Calculated properties

Within r2SCAN+rVV10, rhombohedral Rh3BiS6 (space group R-3) is found to have a density of 5.68 g/cm³, an energy above competing phases of 85 meV/atom and a cohesive energy of 4.36 eV/atom.
Within r²SCAN, Mg3CdO4 (space group Cm) is found to have a density of 4.02 g/cm³, an energy above competing phases of 133 meV/atom and a cohesive energy of 4.61 eV/atom.
Within r²SCAN, orthorhombic RhMnAs (space group Pnma) is found to have a density of 8.55 g/cm³.
tetragonal Ga5AgSe4S4 (space group P-4) was studied in r²SCAN, where its density equals 4.60 g/cm³, its energy above competing phases equals 15 meV/atom and its cohesive energy equals 3.48 eV/atom.
orthorhombic CuRu2Zr3 (space group Cmmm) was studied in r²SCAN, where its density equals 8.607 g/cm³, its mean distance to the nearest neighbour equals 2.819 Å, its lattice constant a equals 4.610 Å, its lattice constant b equals 13.91 Å, its lattice constant c equals 3.245 Å and its mean distance from the Ru site to its 8 nearest neighbours equals 2.824 Å.
When NaNiO2 (C2/m) is measured, the density is 4.72 g/cm³ (monoclinic low-temperature form). Within r2SCAN+U, O'3-NaNiO2 (space group C2/m) is found to have a density of 4.80 g/cm³ and an energy above competing phases of -28 meV/atom.
hexagonal Cu9Mn3Sc2As7 (space group P-6) was studied in r²SCAN, where its density equals 7.06 g/cm³, its energy above competing phases equals 53 meV/atom, its cohesive energy equals 3.85 eV/atom and its states at Fermi level equals 0.08 per eV per atom.
Within r²SCAN, Sr2CdZn3 (space group Cm) is found to have a density of 5.40 g/cm³, an energy above competing phases of 13 meV/atom, a cohesive energy of 1.78 eV/atom and a states at Fermi level of 0.55 per eV per atom.
Within r²SCAN, GaGe2Bi (space group I-42d) is found to have a density of 6.404 g/cm³, a mean distance to the nearest neighbour of 2.550 Å, a lattice constant a of 6.020 Å, a lattice constant c of 12.13 Å and a mean distance from the Bi site to its 4 nearest neighbours of 2.765 Å.
Si–B–O glass (31.9 at.% Si, 1.7 at.% B and 66.4 at.% O) was studied in r2SCAN+rVV10 (remark: a learned potential made the glass), where its density equals 2.239 g/cm³, its Young's modulus equals 64.511 GPa, its mean coordination of the cations equals 3.951, its mean bond length equals 1.611 Å and its formation energy equals -2.948 eV/atom.
Within r²SCAN, ZrHfO4 (space group P2_1/c) is found to have a density of 7.92 g/cm³, an energy above competing phases of 0 meV/atom and a cohesive energy of 7.67 eV/atom.
Within r²SCAN, tetragonal Co9Fe (space group P4/m) is found to have a density of 8.92 g/cm³, a cohesive energy of 4.73 eV/atom and a states at Fermi level of 0.67 per eV per atom.